Calculated properties

- amorphous La57Zr43 oxide: r2SCAN+rVV10 (remark: a learned potential made the glass) optical dielectric constant 4.39, static relative permittivity 24.7
- amorphous Ti23.5Ta6.8Lu2.3O67.4: r2SCAN+rVV10 (remark: a learned potential made the glass) optical dielectric constant 5.28, static relative permittivity 27.5